compound  symmetry  functional  remark  result
CaGaC3  P63/mmc  r²SCAN  -  bulk modulus 115 GPa
PtS<sub>2</sub>/PtSSe vdW heterojunction  -  r2SCAN+rVV10  -  binding energy 14.92 meV/Å²; spacing 3.39 Å; interface dipole 0.102 eV
Ba<sub>2</sub>PtSi<sub>3</sub>  Fmmm  r²SCAN  metallic, and in good metals electrons carry most of the heat  bulk over shear modulus 1.66; longitudinal sound speed 4.46 km/s; transverse sound speed 2.58 km/s; mean sound speed 2.86 km/s; Debye temperature 289 K; minimum lattice thermal conductivity 0.62 W/(m K)
InIrCl6  C2  r2SCAN+rVV10  -  volume 24.3 Å³ per atom